First-principles data

Task: estimate the r²SCAN shifted to the HSE06 gap result for Pa3UN7 (#63).
Answer: computed absorption threshold measured from the band-gap energy 0.39 eV, direct absorption edge (α = 10 μm⁻¹) 3.09 eV, direct-transition absorption coefficient α(589 nm) 0.00 per μm and ideal solar cell efficiency η (thickness L = 0.5 μm, direct absorption) 7.4 %

Q: What does r²SCAN+rVV10 shifted to the HSE06 gap give for C19H14O2S3 (P-1)?
A: The computed absorption threshold measured from the band-gap energy is 0.01 eV, the direct absorption edge (α = 10 μm⁻¹) is 2.71 eV, the direct-transition absorption coefficient α(589 nm) is 0.00 per μm and the ideal solar cell efficiency η (thickness L = 0.5 μm, direct absorption) is 8.8 %.

Q: What does r²SCAN+rVV10 shifted to the HSE06 gap give for AgNpCl6 (#148)?
A: The computed absorption threshold measured from the band-gap energy is 0.00 eV, the direct absorption edge (α = 10 μm⁻¹) is 1.75 eV, the direct-transition absorption coefficient α(589 nm) is 15 per μm and the ideal solar cell efficiency η (thickness L = 0.5 μm, direct absorption) is 29.6 %.

Q: What does r²SCAN+rVV10 shifted to the HSE06 gap give for Cs2GdScSe4 (P-3m1)?
A: The computed absorption threshold measured from the band-gap energy is 0.53 eV, the direct absorption edge (α = 10 μm⁻¹) is 3.10 eV, the direct-transition absorption coefficient α(589 nm) is 0.00 per μm and the ideal solar cell efficiency η (thickness L = 0.5 μm, direct absorption) is 5.0 %.